Simulation summary

crystal  space group  case  method  result
Zn3BN3  P63/m  -  PET-MAD, harmonic, on a structure that the potential relaxed and DFT didn't  ratio of the lowest phonon gap's upper edge to its lower (1 if there is no gap) by a learned potential 1.49; zero-point energy by a learned potential 83.3 meV per atom; vibrational entropy at 298 K by a learned potential 131.6 J/(mol K)
Y3Rh2Ge  Cmcm  -  PET-MAD, harmonic, on a structure that the potential relaxed and DFT didn't  ratio of the lowest phonon gap's upper edge to its lower (1 if there is no gap) by a learned potential 1; zero-point energy by a learned potential 23.2 meV per atom; vibrational entropy at 298 K by a learned potential 237.0 J/(mol K)
PdGa2Se4  Pnnm  -  PET-MAD, harmonic, on a structure that the potential relaxed and DFT didn't  ratio of the lowest phonon gap's upper edge to its lower (1 if there is no gap) by a learned potential 1.12; zero-point energy by a learned potential 28.4 meV per atom; vibrational entropy at 298 K by a learned potential 258.3 J/(mol K)
MgHf3Mo  P3  -  PET-MAD, harmonic, on a structure that the potential relaxed and DFT didn't  ratio of the lowest phonon gap's upper edge to its lower (1 if there is no gap) by a learned potential 1; zero-point energy by a learned potential 24.3 meV per atom; vibrational entropy at 298 K by a learned potential 194.5 J/(mol K)
FeScTaO5  P21/c  -  PET-OMat, harmonic, on a structure that the potential relaxed and DFT didn't  ratio of the lowest phonon gap's upper edge to its lower (1 if there is no gap) by a learned potential 1.05; zero-point energy by a learned potential 62.8 meV per atom; vibrational entropy at 298 K by a learned potential 165.6 J/(mol K)
Sc2(CN2)3 (scandium carbodiimide)  R-3c  -  a learned potential, harmonic, on a structure that the potential relaxed and DFT didn't  ratio of the lowest phonon gap's upper edge to its lower (1 if there is no gap) by a learned potential 1.04; zero-point energy by a learned potential 113.4 meV per atom; vibrational entropy at 298 K by a learned potential 168 J/(mol K)
Zr3TiN5  Cmcm  -  PET-MAD, harmonic, on a structure that the potential relaxed and DFT didn't  ratio of the lowest phonon gap's upper edge to its lower (1 if there is no gap) by a learned potential 1; zero-point energy by a learned potential 67.8 meV per atom; vibrational entropy at 298 K by a learned potential 157.5 J/(mol K)
Mg3Sb2As4  Cm  -  PET-MAD, harmonic, on a structure that the potential relaxed and DFT didn't  ratio of the lowest phonon gap's upper edge to its lower (1 if there is no gap) by a learned potential 1; zero-point energy by a learned potential 29.9 meV per atom; vibrational entropy at 298 K by a learned potential 319.5 J/(mol K)
Sc2Ag3Ge3  Amm2  -  PET-MAD, harmonic, on a structure that the potential relaxed and DFT didn't  ratio of the lowest phonon gap's upper edge to its lower (1 if there is no gap) by a learned potential 1; zero-point energy by a learned potential 25.9 meV per atom; vibrational entropy at 298 K by a learned potential 302.4 J/(mol K)
PbReO3F3  R3  -  a learned potential, harmonic, on a structure that the potential relaxed and DFT didn't  ratio of the lowest phonon gap's upper edge to its lower (1 if there is no gap) by a learned potential 1.05; zero-point energy by a learned potential 61.0 meV per atom; vibrational entropy at 298 K by a learned potential 214.4 J/(mol K)
Ba3V2O8 (barium orthovanadate)  R-3m  -  a learned potential, harmonic, on a structure that the potential relaxed and DFT didn't  ratio of the lowest phonon gap's upper edge to its lower (1 if there is no gap) by a learned potential 1.32; zero-point energy by a learned potential 62.1 meV per atom; vibrational entropy at 298 K by a learned potential 332 J/(mol K)
ordered Ta0.5Nb2.5Sn  P-4m2  -  a learned potential, harmonic, on a structure that the potential relaxed and DFT didn't  ratio of the lowest phonon gap's upper edge to its lower (1 if there is no gap) by a learned potential 1; zero-point energy by a learned potential 26.6 meV per atom; vibrational entropy at 298 K by a learned potential 145.6 J/(mol K)
CuTaMoO6  P1  -  a learned potential, harmonic, on a structure that the potential relaxed and DFT didn't  ratio of the lowest phonon gap's upper edge to its lower (1 if there is no gap) by a learned potential 1.03; zero-point energy by a learned potential 66.7 meV per atom; vibrational entropy at 298 K by a learned potential 193.5 J/(mol K)
MnNi2Bi  P-3m1  -  PET-OMat, harmonic, on a structure that the potential relaxed and DFT didn't  ratio of the lowest phonon gap's upper edge to its lower (1 if there is no gap) by a learned potential 1; zero-point energy by a learned potential 27.8 meV per atom; vibrational entropy at 298 K by a learned potential 144.0 J/(mol K)
SnSeS  P21/c  -  a learned potential, harmonic, on a structure that the potential relaxed and DFT didn't  ratio of the lowest phonon gap's upper edge to its lower (1 if there is no gap) by a learned potential 1.12; zero-point energy by a learned potential 32.0 meV per atom; vibrational entropy at 298 K by a learned potential 113.4 J/(mol K)
SrY2ZnO5  P4/ncc  -  PET-MAD, harmonic, on a structure that the potential relaxed and DFT didn't  ratio of the lowest phonon gap's upper edge to its lower (1 if there is no gap) by a learned potential 1.15; zero-point energy by a learned potential 52.5 meV per atom; vibrational entropy at 298 K by a learned potential 222.3 J/(mol K)
OsSi (osmium monosilicide)  Pm-3m  -  a learned potential, harmonic, on a structure that the potential relaxed and DFT didn't  ratio of the lowest phonon gap's upper edge to its lower (1 if there is no gap) by a learned potential 1.11; zero-point energy by a learned potential 44.3 meV per atom; vibrational entropy at 298 K by a learned potential 51.0 J/(mol K)
Mg3TiSe5  P21/m  -  PET-MAD, harmonic, on a structure that the potential relaxed and DFT didn't  ratio of the lowest phonon gap's upper edge to its lower (1 if there is no gap) by a learned potential 1; zero-point energy by a learned potential 30.2 meV per atom; vibrational entropy at 298 K by a learned potential 306.9 J/(mol K)
ErYO2(SeO4)  I41/a  -  PET-OMat, harmonic, on a structure that the potential relaxed and DFT didn't  ratio of the lowest phonon gap's upper edge to its lower (1 if there is no gap) by a learned potential 1.25; zero-point energy by a learned potential 65.5 meV per atom; vibrational entropy at 298 K by a learned potential 185.4 J/(mol K)
Ca2La3Ge5  P21/c  -  PET-MAD, harmonic, on a structure that the potential relaxed and DFT didn't  ratio of the lowest phonon gap's upper edge to its lower (1 if there is no gap) by a learned potential 1; zero-point energy by a learned potential 22.8 meV per atom; vibrational entropy at 298 K by a learned potential 405 J/(mol K)
Li3CaCuTe3  R3m  -  a learned potential, harmonic, on a structure that the potential relaxed and DFT didn't  ratio of the lowest phonon gap's upper edge to its lower (1 if there is no gap) by a learned potential 1.24; zero-point energy by a learned potential 33.4 meV per atom; vibrational entropy at 298 K by a learned potential 277.6 J/(mol K)
TiTe5  Cmcm  -  a learned potential, harmonic, on a structure that the potential relaxed and DFT didn't  ratio of the lowest phonon gap's upper edge to its lower (1 if there is no gap) by a learned potential 1.09; zero-point energy by a learned potential 22.7 meV per atom; vibrational entropy at 298 K by a learned potential 255.0 J/(mol K)
Mo4Mn2Si5  Ibam  -  a learned potential, harmonic, on a structure that the potential relaxed and DFT didn't  ratio of the lowest phonon gap's upper edge to its lower (1 if there is no gap) by a learned potential 1; zero-point energy by a learned potential 47.9 meV per atom; vibrational entropy at 298 K by a learned potential 263 J/(mol K)
Mg8Cd16Zn7MnSe32  I-4  element: Mn  a learned potential, harmonic, on a structure that the potential relaxed and DFT didn't  ratio of the lowest phonon gap's upper edge to its lower (1 if there is no gap) by a learned potential 1.22; zero-point energy by a learned potential 28.4 meV per atom; vibrational entropy at 298 K by a learned potential 2426 J/(mol K); mean frequency of Mn's vibrations by a learned potential 168 cm⁻¹; root-mean-square displacement of Mn along one axis at 298 K by a learned potential 0.127 Å